First-principles data

monoclinic HgCrTeO6 (C2/c) | r2SCAN meta-GGA | volume: 13.0 Å^3/atom
monoclinic AlTeBr (P21/c) | r²SCAN+rVV10 | volume: 32.3 Å^3/atom
monoclinic Ba3NF3 (P21/m) | PBEsol+D3 | volume: 21.9 Å^3/atom
Zr2Ti2GeSi (P4mm), +1% biaxial strain in the (001) plane | OFR2 | volume: 17.9 Å^3/atom
Al2TeSe4 (I4/m) | r²SCAN+rVV10 | volume: 25.9 Å^3/atom
tetragonal Y2MnCoSi2 (P-4m2) | r2SCAN meta-GGA | volume: 18.4 Å^3/atom
monoclinic CdIn2GeSbAs3 (Cm), +1.5% [010] uniaxial strain | DFT-LDA | volume: 27.2 Å^3/atom
orthorhombic ordered Hg0.25Mg0.75Te (Amm2), +1% [001] uniaxial strain | SevenNet-l3i5+D3(BJ) (machine-learned potential) | volume: 33.7 Å^3/atom